{"compound": "Ti2Sn3Se10", "space_group": "P-1", "method": "r2SCAN+D3(BJ)", "density of states within about 0.4 eV of the Fermi level [states/eV per atom]": 0.247}
{"compound": "Na5InBr6", "space_group": "C2/m", "method": "r2SCAN+rVV10 shifted to the HSE06 gap", "refractive index at long wavelengths": 1.84, "electronic permittivity": 3.37, "refractive index at 589 nm": 1.90, "birefringence at long wavelengths": 0.005, "birefringence at 589 nm": 0.005, "Abbe number": 19}
{"compound": "PdPS", "space_group": "Pbcn", "system": "hole transport", "method": "r2SCAN + SOC", "remark": "The undoped crystal's own electrons and holes change the coefficient by 10 μV/K or more up to 10¹⁹ per cm³ at 900 K, and the second set's often at heavier doping and lower temperature too. Those values, of which some even have their sign reversed, hang on the gap, and on giving electrons and holes the same relaxation time. r2SCAN usually makes a gap too narrow. HSE06 gives these bands a gap of 1.80 eV", "Seebeck coefficient at 900 K (doping 1e+19 per cm³) [μV/K]": 544, "Seebeck coefficient at 900 K (doping 1e+20 per cm³) [μV/K]": 394, "Seebeck coefficient at 900 K (doping 1e+21 per cm³) [μV/K]": 194}
{"compound": "LiLuIn2F6", "space_group": "Fm-3m", "method": "r²SCAN", "distance to the next valence band [eV]": 0.05}
{"compound": "BaSrAu10", "space_group": "Pmmm", "method": "r²SCAN", "states at Fermi level with spin-orbit coupling [per eV per atom]": 0.40}
{"compound": "Cu6AuSi", "space_group": "P-6m2", "method": "r²SCAN", "unscreened plasma energy of free electrons [eV]": 5.99, "least unscreened plasma energy over polarisations [eV]": 5.38, "lowest plasmon [eV]": 11.87, "plasmonic quality −ε1/ε2 at 633 nm": 1.2, "sunlight absorbed by an opaque piece [%]": 26, "daylight through a 10 nm film [%]": 29}
{"compound": "(101)-oriented YbRh2Si2 surface", "space_group": "I4/mmm", "system": "outermost layer a half-occupied layer of Yb, subsurface Rh", "method": "r²SCAN", "work function [eV]": 3.11}
{"compound": "Mg3AuZn2", "space_group": "Cmmm", "method": "r²SCAN", "plasma frequency [eV]": 8.00, "rms Fermi velocity [×10⁵ m/s]": 12.3, "resistivity times mean free path [×10⁻¹⁶ Ω m²]": 9.86, "lowest plasma frequency [eV]": 7.97, "highest plasma frequency [eV]": 8.04, "resistivity times mean free path along best axis [×10⁻¹⁶ Ω m²]": 9.74}
{"compound": "CuNi2TeO6", "space_group": "P1", "system": "at 300 K", "method": "r2SCAN+U", "lattice thermal conductivity (a) [W/(m K)]": 9.2, "lattice thermal conductivity (b) [W/(m K)]": 8.3, "lattice thermal conductivity (c) [W/(m K)]": 8.8}
{"compound": "ZnSe", "space_group": "R3m", "method": "r²SCAN", "isochoric specific heat at 298 K [J/(g K)]": 0.328}
{"compound": "Mg14GaSn", "space_group": "Amm2", "method": "r²SCAN", "electrons per atom (filled shells, Ga 4s)": 1.7, "band centre from the Fermi level (filled shells, Ga 4s) [eV]": -5.73, "electrons per atom (filled shells, Ga 4p)": 3.1, "band centre from the Fermi level (filled shells, Ga 4p) [eV]": -2.78, "electrons per atom (filled shells, Sn 5s)": 1.8, "band centre from the Fermi level (filled shells, Sn 5s) [eV]": -7.40}
{"compound": "NiRh2Zn8", "space_group": "Immm", "method": "r²SCAN", "colour CIELAB (L*)": 81, "colour CIELAB (a*)": -2, "colour CIELAB (b*)": 10, "colour CIELAB (C*)": 11}
{"compound": "RbCaMnBr5", "space_group": "C2/c", "method": "r2SCAN+U+rVV10", "energy above hull [meV/atom]": 54, "density [g/cm³]": 3.45}
{"compound": "Rb2CsNbO4", "space_group": "I-42m", "method": "GGA-PBEsol", "lattice constant a [Å]": 6.156, "lattice constant c [Å]": 10.34, "density [g/cm³]": 3.907, "mean distance to the nearest neighbour [Å]": 2.222}
{"compound": "SrPdIn", "space_group": "C2/m", "method": "PET-OMat-S (machine-learned potential)", "shear modulus (Hill average) [GPa]": 15.66, "Young's modulus (Hill average) [GPa]": 41.69, "Poisson's ratio (Hill average)": 0.331, "longitudinal speed of sound in a polycrystal [km/s]": 3.107, "transverse speed of sound in a polycrystal [km/s]": 1.560, "elastic Debye temperature [K]": 174.6}
{"compound": "CdAl2Cl8", "space_group": "Pc", "method": "r2SCAN+rVV10", "energy above hull [meV/atom]": 20, "cohesive energy [eV/atom]": 3.48, "density [g/cm³]": 2.59}